{"compound": "a-Ag5Sb25Te20Se50 (at.%)", "method": "r²SCAN+rVV10", "remark": "a learned potential made the glass", "density ρ [g cm⁻³]": 5.442, "elastic modulus (E) [GPa]": 20.9, "bond length (mean) [angstrom]": 2.678, "per-atom formation energy [eV atom⁻¹]": -0.0739}
{"compound": "Mo2O4(P2O7)", "space_group": "Cc", "method": "r²SCAN+U", "density ρ [g cm⁻³]": 3.49}
{"compound": "MoPt2Se6", "space_group": "C2/m", "method": "r²SCAN+rVV10", "density ρ [g cm⁻³]": 8.209, "mean nearest-neighbor separation [angstrom]": 2.527, "cell length a [angstrom]": 12.69, "b [angstrom]": 3.694, "lattice constant c [angstrom]": 8.389, "angle between the a and c axes of the conventional cell [degrees]": 99.13}
{"compound": "CoAlSi", "space_group": "Pnma", "method": "r2SCAN", "density ρ [g cm⁻³]": 4.75, "ΔE vs. competing phases [meV per atom]": 38, "atomization energy per atom [eV atom⁻¹]": 4.72, "electronic density of states at the Fermi level N(EF) [per eV per atom]": 0.48}